Task: estimate the r2SCAN shifted to the HSE06 gap result for H2O2Pb in Cm.
Answer: onset of direct absorption at 1 per μm 3.75 eV, calculated onset above band gap 0.39 eV, onset of direct absorption at 10 per μm 4.06 eV, direct absorption at 589 nm 0.00 per μm and efficiency of an ideal solar cell 0.5 μm thick by direct absorption 0.3 %

Task: estimate the r2SCAN with HSE06 band edges result for O vacancy in LaTa3O9 in Pnma (site 8d at 0.03 0.03 0.16).
Answer: transition level above valence band (+2/0) 3.62 eV and transition level below conduction band (+2/0) 0.68 eV

Q: What does r2SCAN with HSE06 band edges give for a magnesium self-interstitial (Mg_i) in BaMgO2 in P4/nmm (remark: further charges may be stable)?
A: The transition level above valence band (+2/+1) is 4.12 eV, the transition level below conduction band (+2/+1) is 0.07 eV, the transition level above valence band (+1/0) is 4.17 eV and the transition level below conduction band (+1/0) is 0.02 eV.

Q: What does r2SCAN+U+rVV10 give for C4H6NiO6 in P2_1/c?
A: The elastic constant (C44) is 37.8 GPa, the elastic constant (C55) is 25.8 GPa, the elastic constant (C66) is 11.6 GPa, the elastic constant (C15) is 18.6 GPa, the elastic constant (C25) is -5.8 GPa and the elastic constant (C35) is 6.0 GPa.

Task: estimate the r2SCAN+rVV10 result for rock salt LaTe in Fm-3m.
Answer: elastic constant (C11) 155 GPa, elastic constant (C12) 13.8 GPa and elastic constant (C44) 9.2 GPa

Q: What does DFT (r2SCAN) give for CP2Ti6 in C2/m?
A: The colour CIELAB (L*) is 76, the colour CIELAB (a*) is 0.00, the colour CIELAB (b*) is 3 and the colour CIELAB (C*) is 3.

Task: estimate the r2SCAN+rVV10 result for Ba4Cd3Gd2S10 in Cmc2_1.
Answer: energy of formation -1.94 eV/atom

Task: estimate the r2SCAN+rVV10 result for 6H SiC(0001)B on Pmc21 AlGaN2(010) [wurtzite (10-10)], fit 2.
Answer: shortest distance across 1.63 Å

Task: estimate the SG4 result for CdIn2GeAs4 in I-42m.
Answer: energy of formation -0.07 eV/atom

Task: estimate the DFT (r2SCAN) result for NNb2O5Sr2 in P4/mmm.
Answer: resistivity times mean free path along worst axis 21.5 ×10⁻¹⁶ Ω m²

Q: What does HSE06+SOC give for mobile electrons in Al4O8Ti in C2/m?
A: The Seebeck coefficient at 600 K (doping 1e+18 per cm³) is -733 μV/K, the Seebeck coefficient at 600 K (doping 1e+19 per cm³) is -534 μV/K, the Seebeck coefficient at 600 K (doping 1e+20 per cm³) is -335 μV/K and the Seebeck coefficient at 600 K (doping 1e+21 per cm³) is -128 μV/K.

Q: What does r2SCAN+rVV10 give for Ga2MnSe3Te in P1 (absolute temperature 300 K)?
A: The frequency below which heat is carried (50%) is 34 cm-1 and the frequency below which heat is carried (90%) is 69 cm-1.

Task: estimate the r2SCAN and r2SCAN+rVV10 result for BiSeTe in C2/m.
Answer: electronic permittivity 19.1, ionic permittivity 33.1, refractive index 4.37, birefringence 0.901, reflectance below the gap 0.394 and electronic polarisability 19.1 Å³ per formula unit

Task: estimate the DFT (r2SCAN) result for Ni4Si3Y2Zn in P-4m2.
Answer: nearest neighbours (Ni–Si) 2.27 Å, nearest neighbours (Ni–Zn) 2.36 Å and nearest neighbours (Y–Ni) 3.02 Å

Task: estimate the DFT (r2SCAN) result for O6PdSbSr in P312.
Answer: states at the Fermi level per eV per atom of its element (Sr 4d) 0.047, states at the Fermi level per eV per atom of its element (Pd 4d) 1.23, states at the Fermi level per eV per atom of its element (Sb 5s) 0.007, states at the Fermi level per eV per atom of its element (Sb 5p) 0.031 and states at the Fermi level per eV per atom of its element (O 2p) 0.64

Q: What does DFT (r2SCAN) give for WZ AlAs?
A: The hole mass (in the ab plane) is 0.73 m_e and the hole mass (along c) is 1.1 m_e.

Q: What does r2SCAN+rVV10 give for the MgCl2(0001)/AgCu2PS4(010) interface?
A: The work of separation is 0.218 J/m², the shortest distance across is 3.49 Å and the interface dipole is -0.0438 eV.

Q: What does r2SCAN+rVV10 give for the CaMgC2O6(10-14)/InBO3(10-14) interface?
A: The work of separation is 1.70 J/m², the shortest distance across is 2.05 Å and the interface dipole is -0.990 eV.

Task: estimate the hybrid DFT (HSE06) result for the zinc-zirconium pair (Zn_Al–Zr_Al) in wurtzite AlN in P6_3mc.
Answer: binding energy (positive if they attract) (Fermi level at the valence band's top) 0.04 eV, binding energy (positive if they attract) (Fermi level at mid-gap) 0.65 eV, binding energy (positive if they attract) (Fermi level at the conduction band's bottom) -0.15 eV and binding energy (positive if they attract) (between neutral defects) 4.34 eV

Task: estimate the DFT (r2SCAN) result for YScSi2 in Amm2.
Answer: elastic constant (C44) 61.9 GPa, elastic constant (C55) 50.4 GPa and elastic constant (C66) 108 GPa

Q: What does r2SCAN+U give for O5SrV2 in Pmmn?
A: The rms displacement at 298 K (Sr, a) is 0.070 Å, the rms displacement at 298 K (Sr, b) is 0.098 Å, the rms displacement at 298 K (Sr, c) is 0.095 Å, the rms displacement at 298 K (V, a) is 0.061 Å, the rms displacement at 298 K (V, b) is 0.064 Å and the rms displacement at 298 K (V, c) is 0.090 Å.

Task: estimate the DFT (r2SCAN) result for Fe2NiSi in I4/mmm.
Answer: site moments (Fe) 2.53 μB, site moments (Ni) 0.39 μB and site moments (Si) -0.11 μB

Q: What does B1WC give for alpha-SSn in Pnma (biaxial ε∥ = -1.2%, (010) plane)?
A: The calculated band gap is 1.51 eV.
Experiment gives unstrained SSn (orthorhombic, Pnma) a band gap of 1.11 eV (single crystal, 77 K, indirect, optical absorption).

Q: What does hybrid DFT (HSE06) give for maricite-type FeNaO4P?
A: The calculated band gap is 4.07 eV.

Q: What does DFT (r2SCAN) give for Al5Ir6Ti in Immm?
A: The elastic constant (C44) is 135 GPa, the elastic constant (C55) is 168 GPa and the elastic constant (C66) is 137 GPa.

Q: What does r2SCAN+rVV10 give for Bi3In in C222?
A: The interband ε2 (3 eV) is 6.2 and the interband ε2 (5 eV) is 4.3.

Q: What does DFT-PBEsol give for ILiO3 in P6_3 (biaxial ε∥ = -0.8%, (0001) plane)?
A: The energy relative to the unstrained cell is 0.898 meV/atom and the mean in-plane stress, positive in tension is -1.046 GPa.

Q: What does PBEsol+DMFT at 600 K with a fixed double counting give for Al2Mn6NbTi3 in P3m1 (double counting: fixed, bands: pbesol, kelvin: 600)?
A: The magnetic ions' share of the states at the poorer edge of the gap by DMFT, taken as 0 if there is no gap or a wide band sets it is 0.00 %.

Task: estimate the DFT (r2SCAN) result for Au3SnSr2 in Pmm2.
Answer: volume 26.3 Å³/atom

Q: What does r2SCAN+SOC give for mobile electrons in CO4Pb2 in P2_12_12_1?
A: The Seebeck coefficient at 600 K (doping 1e+18 per cm³) is -697 μV/K, the Seebeck coefficient at 600 K (doping 1e+19 per cm³) is -499 μV/K, the Seebeck coefficient at 600 K (doping 1e+20 per cm³) is -304 μV/K and the Seebeck coefficient at 600 K (doping 1e+21 per cm³) is -123 μV/K.

Q: What does r2SCAN+rVV10 give for cubic Laves phase Mo2Zr?
A: The bulk modulus is 200 GPa.
In experiments on Mo2Zr (Fd-3m), the bulk modulus is 200.4 GPa (C15 Laves, polycrystal, sample with 5% Mo, corrected for porosity, ultrasonic pulse-echo).

Task: estimate the DFT-PBEsol result for B2Co8NiSi4 in I-42m.
Answer: density of states within about 0.4 eV of the Fermi level 0.837 states/eV per atom